Computed values

1. B2 MnNi: PBE volume of the unit cell 24.85 Å³, number of formula units Z 1, volume per atom 12.42 Å³
2. CoFePt$_{2}$ [P4mm, #99]: PBEsol unit cell volume 52.45 Å³, number of formula units Z 1
3. Cl$_{3}$H$_{3}$NP [Pmn2$_{1}$, #31]: r2SCAN+rVV10 unit-cell volume (16 atoms) 251.8 Å³
4. GeTe$_{2}$ [P4$_{1}$2$_{1}$2, #92]: r2SCAN+rVV10 volume of the conventional unit cell 400.5 Å³, number of atoms in the cell 12
5. As$_{6}$Ga$_{5}$In [P3m1, #156]: GFN1-xTB (tight binding) unit cell volume (Z = 1) 290.2 Å³
6. Rh5Zn4Ge [P4/mmm]: r2SCAN volume of the unit cell (10 atoms) 133.9 Å³
7. O$_{4}$ScTa [I$\bar{4}$m2, #119]: PET-OMat-S (machine-learned potential) unit cell volume 162.0 Å³, number of atoms in the cell 12
8. AsO$_{12}$Pu$_{3}$Rb$_{2}$ [P$\bar{1}$, #2]: r2SCAN+U conventional cell volume (Z = 1) 311.9 Å³
9. Cd$_{2}$Ge$_{2}$P$_{3}$Sb [C2, #5]: PET-OMat-S+D3(BJ) (machine-learned potential) unit cell volume 387.9 Å³, number of formula units Z 2
10. AsMn$_{2}$NaS [I4$_{1}$md, #109]: r2SCAN unit cell volume 426.4 Å³, number of formula units Z 4
11. CaRh$_{3}$Ti$_{2}$ [P4/mmm, #123]: r2SCAN unit cell volume 99.30 Å³, number of formula units Z 1
12. Br$_{5}$ClRb$_{6}$ [C2/m, #12]: MACE-MPA-0 (machine-learned potential) conventional cell volume (24 atoms) 863.6 Å³
13. InGa2Al3Sb6 [C2]: PBE cell volume V (24 atoms) 746.1 Å³
14. BeKS$_{4}$U [P2$_{1}$/m, #11]: r2SCAN cell volume V (14 atoms) 316.8 Å³
15. La2TaNbO8 [P-1]: PBEsol cell volume V 324.5 Å³, number of formula units Z 2, volume per atom 13.52 Å³
16. RhY$_{2}$ [Fm$\bar{3}$m, #225]: r2SCAN (remark: doubtful: this method may have relaxed the cell to another structure than the given one) conventional cell volume 315.5 Å³, number of atoms in the cell 12, volume per atom 26.29 Å³
17. AuInPd$_{3}$ [C2/c, #15]: r2SCAN unit cell volume 325.9 Å³, number of atoms in the cell 20
18. GeSbY [Cmcm, #63]: r2SCAN+rVV10 unit cell volume (Z = 4) 286.3 Å³
19. CdNiO$_{3}$ [R$\bar{3}$, #148]: r2SCAN+U volume of the unit cell (hexagonal axes) 325.8 Å³, number of atoms in the cell 30, volume per atom 10.86 Å³
20. ClLuMoO$_{4}$ [P$\bar{1}$, #2]: r2SCAN volume of the unit cell 234.1 Å³, number of atoms in the cell 14
21. Ag$_{2}$SnSrTe$_{4}$ [I222, #23]: r2SCAN volume of the conventional unit cell (16 atoms) 531.5 Å³
22. Ba$_{2}$Sr$_{7}$ [P$\bar{3}$m1, #164]: r2SCAN cell volume V 526.7 Å³, number of atoms in the cell 9, volume per atom 58.52 Å³
23. Ag$_{2}$GeHg$_{2}$O$_{5}$ [P$\bar{4}$, #81]: r2SCAN+rVV10 unit cell volume 300.4 Å³, number of formula units Z 2
24. Hf$_{2}$Rh$_{3}$ [I4/mmm, #139]: PBEsol conventional cell volume 162.1 Å³, number of atoms in the cell 10, volume per atom 16.21 Å³